Simulation summary

LaNiGe2 in Cmcm / DFT-r2SCAN / width of the hyperbolic energy window 0.00 eV / CIELAB chroma C*_ab 4 / CIELAB L* 73.8 / redness (a*) -1 / yellowness (b*) 4 / smallest eigenvalue of the plasma frequency tensor 3.30 eV